First-principles data

Pt2Al3 (space group P-3m1) by optB88-vdW -> unit cell volume (5 atoms) 81.49 Å³
HgTe (space group Pnma) by optB88-vdW -> unit cell volume 268.5 Å³, number of formula units Z 4, volume per atom 33.56 Å³
YLuNi₂In₄ (space group Amm2, No. 38) by DFT-HSE06 -> unit cell volume 325.4 Å³, number of atoms in the cell 16
ZnAl5 (space group Cm) by DFT-r2SCAN -> unit cell volume (Z = 2) 189.8 Å³
NaO (space group P6̄2m, No. 189) by MACE-MPA-0+D3(BJ) (machine-learned potential) -> unit cell volume 152.9 Å³, number of atoms in the cell 12
K₄In₂O₅ (space group P2₁/c, No. 14) by DFT-r2SCAN -> unit cell volume (22 atoms) 413.2 Å³
ScCu₂O₄ (space group I4₁/a, No. 88) by HISS -> unit cell volume 273.8 Å³, number of atoms in the cell 28
Cs₂NpSe₄ (space group I4/mmm, No. 139) by r²SCAN+rVV10 -> unit cell volume (Z = 2) 521.6 Å³, volume per atom 37.26 Å³
Ge₂Sb (space group C2/m, No. 12) by DFT-r2SCAN -> unit cell volume (24 atoms) 667.2 Å³, volume per atom 27.80 Å³
c-BN by vdW-DF-cx -> unit cell volume (8 atoms) 47.79 Å³
La₃Y₂C (space group P6₃/mmc, No. 194) by DFT-r2SCAN -> unit cell volume 363.8 Å³, number of formula units Z 2
WO₃ (space group P2₁/c, No. 14) by PET-OMat-S (machine-learned potential) (remark: doubtful) -> unit cell volume (Z = 4) 229.6 Å³
In₃AlN₂As₂ (space group Pm, No. 6) by DFT-r2SCAN -> unit cell volume 177.5 Å³, number of atoms in the cell 8
TiMoAl4 (space group P2/c) by MACE-MPA-0 (machine-learned potential) -> unit cell volume 184.7 Å³, number of atoms in the cell 12, volume per atom 15.39 Å³
NiCu₂GeP₄ (space group P1, No. 1) by r²SCAN+rVV10 -> unit cell volume (80 atoms) 1240 Å³, volume per atom 15.50 Å³
CaVS₃ (space group Pnma, No. 62) by DFT-HSE06 -> unit cell volume 380.9 Å³, number of formula units Z 4
Rh₂InP (space group Pmmn, No. 59) by DFT-r2SCAN -> unit cell volume (8 atoms) 130.7 Å³
Nb₂Mo₂Ge₃Si₅ (space group Amm2, No. 38) by AM05 -> unit cell volume 343.7 Å³, number of atoms in the cell 24, volume per atom 14.32 Å³
La₂Pd₃IrGa₄ (space group P4mm, No. 99) by DFT-PBE -> unit cell volume (Z = 1) 198.6 Å³, volume per atom 19.86 Å³
fcc Cu by GFN1-xTB (tight binding) -> unit cell volume 55.92 Å³, number of atoms in the cell 4
BP (space group P4₂/mnm, No. 136) by PET-OMat-S (machine-learned potential) -> unit cell volume (Z = 4) 99.27 Å³, volume per atom 12.41 Å³
CoPt₁₂Pd₃ (space group P4/mmm, No. 123) by EAM (force field) -> unit cell volume 234.7 Å³, number of atoms in the cell 16, volume per atom 14.67 Å³
ZrPt₂S₆ (space group C2/m, No. 12) by rev-vdW-DF2 -> unit cell volume (18 atoms) 356.8 Å³
NdP₃O₉ (space group C222₁, No. 20) by r²SCAN+rVV10 -> unit cell volume 691.6 Å³, number of atoms in the cell 52
VO₂ (space group P4₂nm, No. 102) by DFT-r2SCAN -> unit cell volume 58.50 Å³, number of atoms in the cell 6
fluorite-type LaH₂ by DFT-r2SCAN -> unit cell volume (Z = 4) 181.9 Å³
Li2MoO4 (space group R-3) by DFT-r2SCAN -> unit cell volume (hexagonal axes) 1691 Å³, number of atoms in the cell 126
FeCu₃C₆N₆ (space group P3̄1m, No. 162) by DFT-PBEsol (remark: doubtful) -> unit cell volume 257.1 Å³, number of formula units Z 1, volume per atom 16.07 Å³
CuScTi₁₁O₂₄ (space group P2₁/m, No. 11) by r²SCAN+U -> unit cell volume 850.3 Å³, number of formula units Z 2
GaAlP₂ (space group P3m1, No. 156) by GFN1-xTB (tight binding) -> unit cell volume 87.72 Å³, number of formula units Z 1
La₂NiZnI (space group P6̄m2, No. 187) by r²SCAN+rVV10 -> unit cell volume (5 atoms) 136.8 Å³
Ba₃Mg₆Bi₅Sb (space group P31m, No. 157) by DFT-HSE06 -> unit cell volume (Z = 1) 507.9 Å³